Computed values

| Formula | Symmetry | Theory | Result |
|---|---|---|---|
| Mg2Ag intermetallic | I4/mmm | r²SCAN | unit cell volume 115.4 Å³; number of atoms in the cell 6 |
| Li4BO2I3 | Cm | GGA-PBE | cell volume (40 atoms) 1006 Å³ |
| W2SiB2 | P4/mbm | r²SCAN | volume of the conventional unit cell 104.8 Å³; number of atoms in the cell 10 |
| Hf3S4Se2 | P3m1 | rVV10 | volume of the conventional unit cell (9 atoms) 213.5 Å³ |
| orthorhombic ZnSiN2 | Pna2_1 | HSE | unit cell volume (Z = 4) 164.8 Å³ |
| CaMgBiF | P4/nmm | PET-MAD-S 1.6 (machine-learned potential) | volume of the conventional unit cell (8 atoms) 178.7 Å³ |
| PtS | P42/mmc | GGA-PBEsol | unit cell volume (4 atoms) 73.36 Å³ |
| In3B2P3As2 | Imm2 | r2SCANh | volume of the conventional unit cell (20 atoms) 404.9 Å³; volume per atom 20.25 Å³ |
| Al2SeO6 | P321 | HSE | volume of the unit cell 238.4 Å³; number of atoms in the cell 27 |
| MnPd2 | Cmmm | r²SCAN | conventional cell volume 178.1 Å³; number of atoms in the cell 12 |
| TiNi15Al4 | P4/mmm | r²SCAN | conventional cell volume (Z = 1) 220.8 Å³ |
| La10Si8O3 | P6/mmm | r²SCAN | volume of the unit cell 488.7 Å³; number of formula units Z 1 |
| K2Na2PoS | P4/nmm | GGA-PBEsol | volume of the conventional unit cell (12 atoms) 370.2 Å³ |
| GaSiO3 | P-31m | GGA-PBEsol | unit cell volume (Z = 2) 115.0 Å³ |
| Sr2Mg2Zn3CuSi4 | Cm | GGA-PBEsol | unit cell volume 456.9 Å³; number of formula units Z 2 |
| BaBe(AsO4)F | Cc | r²SCAN | unit cell volume (32 atoms) 426.2 Å³ |
| MgTiO3 (magnesium titanium oxide) | I4/mcm | SevenNet-0 (machine-learned potential) | unit cell volume 214.2 Å³; number of atoms in the cell 20 |
| ZrC2 (zirconium carbide) | P6/mmm | r²SCAN | conventional cell volume (3 atoms) 29.48 Å³ |
| ordered PbSe0.5Te0.5 | P-4m2 | GGA-PBEsol | unit cell volume (4 atoms) 170.6 Å³; volume per atom 42.64 Å³ |
| Sr4MgS5 (strontium magnesium sulfide) | I4/mmm | WC | conventional cell volume (Z = 2) 506.6 Å³ |
| Cs2Cd3As2Se | P6/mmm | GGA-PBE | volume of the conventional unit cell 495.6 Å³; number of formula units Z 1 |
| Pr2CuS4 | I4/mmm | PET-OMat-S (machine-learned potential) | cell volume (Z = 2) 302.9 Å³ |
| HgBeTe2 (mercury beryllium telluride) | I-42d | r²SCAN | cell volume V 450.9 Å³; number of atoms in the cell 16; volume per atom 28.18 Å³ |
| KScAg4O4 (potassium scandium silver oxide) | I-4m2 | GGA-PBEsol | cell volume (20 atoms) 303.4 Å³ |